DFT results

At the r2SCAN level, WTa14Ti (Cmmm, #65) shows a Ti-projected spin moment magnitude from a calculation with spin-orbit coupling of 0.45 μB and a net μ_spin (SOC) of 1.23 μB per formula unit.
At the r²SCAN+U+rVV10 level, TlBiMn2Cl8 (P-1) shows a Mn-projected spin moment magnitude from a calculation with spin-orbit coupling of 4.40 μB.